First-principles data

Calculations on SnGe2SiO8 (Pmm2) with rigid-ion Morse (force field) yield a cell volume of 234.8 Å³ and a number of formula units Z of 2.

Calculations on Sr2MnSnO6 (I4/m) with r2SCAN yield a volume of the unit cell (20 atoms) of 241.5 Å³.

Calculations on ScBN2 (P3m1) with PBE yield a unit-cell volume of 41.05 Å³ and a number of formula units Z of 1.

Calculations on CoRu2S6 (P21/c) with r2SCAN+rVV10 yield a volume of the unit cell of 523.4 Å³ and a number of formula units Z of 4.

Calculations on AsP3 (Pm) with r2SCAN+rVV10 yield a conventional cell volume (4 atoms) of 71.48 Å³.

With PBEsol, we obtain for CO2 (I-42d) a unit cell volume (12 atoms) of 91.44 Å³.

With r2SCAN, we obtain for Mg3Pt3CuZn2 (P-62m) a unit-cell volume (9 atoms) of 133.0 Å³.

With r2SCAN, we obtain for V5Ge2Si (I4/mcm) a cell volume of 433.6 Å³, a number of formula units Z of 4 and a volume per atom of 13.55 Å³.

Calculations on Sr2Cu2ZnO2S2 (I4/mmm) with r2SCAN yield a unit cell volume of 284.2 Å³, a number of atoms in the cell of 18 and a volume per atom of 15.79 Å³.

With AM05, we obtain for Zr2Ti2GeSi (P4mm) a volume of the conventional unit cell (6 atoms) of 104.6 Å³.

With SG4, we obtain for Sc3RhZn2 (P4/mmm) a cell volume (Z = 1) of 104.9 Å³.

Calculations on dicopper tin trisulfide (Cc) with MACE-MPA-0 (machine-learned potential) yield a unit cell volume of 488.5 Å³, a number of formula units Z of 4 and a volume per atom of 20.36 Å³.

With r2SCAN, we obtain for Sc3ZnO (Pm-3m) a cell volume V of 82.30 Å³, a number of atoms in the cell of 5 and a volume per atom of 16.46 Å³.

Calculations on HoSCl (Pmmn) with rev-vdW-DF2 yield a cell volume of 157.0 Å³ and a number of formula units Z of 2.

Calculations on PbSiGe2 (C2/m) with HSE06 yield a cell volume of 415.8 Å³ and a number of atoms in the cell of 16.

With r2SCAN, we obtain for Ti2Pd2GaSb (Fdd2) a conventional cell volume (48 atoms) of 891.8 Å³.

With r2SCAN+SOC, we obtain for Ta4Ti2C3 (P3m1) a volume of the unit cell (Z = 1) of 121.9 Å³.

With r2SCAN, we obtain for K2NaLiPbO4 (Cm) a cell volume (Z = 2) of 271.4 Å³.

With r2SCAN, we obtain for Sc5Ga3 (P63/mcm) a conventional cell volume of 336.0 Å³, a number of formula units Z of 2 and a volume per atom of 21.00 Å³.

With PBEsol, we obtain for IrSnTe4 (C2) a unit cell volume (Z = 8) of 1283 Å³ and a volume per atom of 26.73 Å³.

Calculations on Zr5MoC2N4 (P-6m2) with r2SCAN yield a unit cell volume of 144.2 Å³, a number of formula units Z of 1 and a volume per atom of 12.02 Å³.

Calculations on ZrSi3C2Ge2 (P3m1) with LDA yield a unit cell volume (Z = 1) of 119.3 Å³.

With PBEsol, we obtain for iron diboride (R-3m) a unit-cell volume (hexagonal axes) of 133.2 Å³ and a number of formula units Z of 6.

Calculations on Mg2V2O7 (C2/m) with HSE06 yield a unit-cell volume of 264.6 Å³ and a number of formula units Z of 2.

Calculations on Cd8Te3Se4S (Cm) with SevenNet-l3i5 (machine-learned potential) yield a unit-cell volume (32 atoms) of 1015 Å³.

Calculations on Zn2Ga4Al3 (P3m1) with r2SCAN yield a conventional cell volume (9 atoms) of 149.4 Å³.

Calculations on NbW3 (R-3m) with PBE yield a conventional cell volume (hexagonal axes, 36 atoms) of 609.7 Å³.

With HSE06, we obtain for ZrTi2N (Cmmm) a cell volume of 119.8 Å³, a number of formula units Z of 2 and a volume per atom of 14.98 Å³.

With PBEsol, we obtain for CaSi2Ge2 (P-3m1) a conventional cell volume (Z = 1) of 103.5 Å³.

Calculations on YScCSe (P-6m2) with PET-OMAD-S (machine-learned potential) yield a unit cell volume of 141.9 Å³ and a number of atoms in the cell of 8.

With r2SCAN+rVV10, we obtain for GaSeI (Pca21) a cell volume of 383.3 Å³, a number of formula units Z of 4 and a volume per atom of 31.94 Å³.

With LDA, we obtain for scheelite-type CaMoO4 (I41/a) a unit cell volume (24 atoms) of 291.3 Å³.